{"compound": "Li4As2O7 (lithium diarsenate)", "space_group": "P-1", "system": "at 600 K", "method": "r²SCAN", "median free path (heat carriers) [nm]": 21, "median speed (heat carriers) [km/s]": 2.9, "median lifetime (heat carriers) [ps]": 6.2}